{"formula": "Ni4BGe", "sg": "P4/mmm", "xc": "LAK", "remark": "doubtful: it includes the strain energy of another functional's geometry", "E_form [eV/atom]": -0.06}
{"formula": "SiO2", "sg": "Cm", "measured": "SiO2 (phase not stated): formation enthalpy -217.5 kcal/mol (298 K, rotating bomb calorimetry)", "xc": "DFT (r2SCAN)", "E_form [eV/atom]": -3.00}
{"formula": "TiZrGe2", "sg": "P2/m", "xc": "DFT (r2SCAN)", "E_form [eV/atom]": -0.56}
{"formula": "Rh2FeZr3", "sg": "P4/mmm", "xc": "DFT-PBEsol", "E_form [eV/atom]": -0.58}
{"formula": "Ti2AlIn3Se10", "sg": "P1", "xc": "r2SCAN+rVV10", "E_form [eV/atom]": -0.88}
{"formula": "Al2GaN3", "sg": "C222", "xc": "DFT-PBEsol", "E_form [eV/atom]": -1.20}
{"formula": "RaLiPO4", "sg": "P31c", "xc": "DFT (r2SCAN)", "E_form [eV/atom]": -2.89}
{"formula": "Cu6CdMg3Si2", "sg": "P3m1", "xc": "hybrid DFT (HSE06)", "remark": "doubtful: it includes the strain energy of another functional's geometry", "E_form [eV/atom]": -0.19}